Computed values

## SrCaAu₂P₂ (space group P3̄m1, #164)
r²SCAN results
bulk modulus B_0: 74 GPa

## K₂SnSi₃O₉ (space group R3, #146)
r²SCAN results
bulk modulus B_0: 49 GPa

## LaRh₄Bi₁₂ (space group Im3̄, #204)
r2SCAN+rVV10 results
bulk modulus B_0: 81 GPa

## NaCaTmS₃ (space group C2/m, #12)
r2SCAN+rVV10 results
bulk modulus B_0: 60 GPa

## SrPdIn₆ (space group P4/mmm, #123)
r²SCAN results
bulk modulus B_0: 54 GPa

## MgZr₂Ti (space group P4/mmm, #123)
EAM (force field) results
bulk modulus B_0: 102 GPa

## TiCu₃Al₂ (space group P3̄m1, #164)
r²SCAN results
bulk modulus B_0: 137 GPa

## Ge(SO4)2 (space group C2/m)
r2SCAN+rVV10 results
bulk modulus B_0: 26 GPa

## KLaTi₂O₆ (space group P4/mmm, #123)
GGA-PBEsol results
bulk modulus B_0: 191 GPa

## SrIrPd (space group Imma, #74)
r²SCAN results
bulk modulus B_0: 122 GPa

## Lu₃InC₆N₁₂ (space group R3, #146)
HSE results
bulk modulus B_0: 84 GPa

## Ga2Te2S (space group Imm2)
r2SCAN+rVV10 results
bulk modulus B_0: 31 GPa

## Cs₂LuYSi₂S₈ (space group C2, #5)
r²SCAN results
bulk modulus B_0: 24 GPa

## ScIn₂Ga (space group P4/mmm, #123)
r²SCAN results
bulk modulus B_0: 70 GPa

## Sr₄Pt₃Cu (space group Pmm2, #25)
r²SCAN results
bulk modulus B_0: 49 GPa

## CsBiP₂S₆ (space group P2₁, #4)
r2SCAN+rVV10 results
bulk modulus B_0: 19 GPa

## Sc3AlC3 (space group Pmma)
r²SCAN results
bulk modulus B_0: 102 GPa

## LiCu₃HfTiO₆ (space group C2, #5)
r2SCAN+U results
bulk modulus B_0: 114 GPa

## Sr₂ZnO₃ (space group P3̄m1, #164), on the lattice of Ca2ZnO3
GGA-PBEsol results
bulk modulus B_0: 215 GPa

## hexagonal GST-124 (space group R3̄m, #166)
r2SCAN+rVV10 results
bulk modulus B_0: 34 GPa

## delafossite YCuO₂ (space group R3̄m, #166)
r2SCAN+rVV10 results
bulk modulus B_0: 131 GPa

## Cu₂CoO₄ (space group Fd3̄m, #227)
r2SCAN+U+rVV10 results
bulk modulus B_0: 190 GPa

## UIrGe₂ (space group Immm, #71)
r²SCAN results
bulk modulus B_0: 134 GPa

## Li₂SrSiTe₄ (space group I4̄2m, #121)
r²SCAN results
bulk modulus B_0: 29 GPa

## Mg₅Ga₆ (space group Cmmm, #65)
r²SCAN results
bulk modulus B_0: 53 GPa

## Hf₂B₂Bi (space group P6̄m2, #187)
r²SCAN results
bulk modulus B_0: 150 GPa

## ZnAl₂GeN₄ (space group Pc, #7)
r²SCAN results
bulk modulus B_0: 199 GPa

## CuB4O7 (space group Cmcm)
r2SCAN+U results
bulk modulus B_0: 227 GPa

## Cs₂BaThS₄ (space group P2/m, #10)
r2SCAN+rVV10 results
bulk modulus B_0: 38 GPa

## Mn₂IrPt₉ (space group P4/mmm, #123)
r²SCAN results
bulk modulus B_0: 244 GPa

## Ba₄AsBr₅ (space group Immm, #71)
r2SCAN+rVV10 results
bulk modulus B_0: 25 GPa

## Ti₂FePtNi₄Pd₄ (space group P1, #1)
PET-OMat-S (machine-learned potential) results
bulk modulus B_0: 181 GPa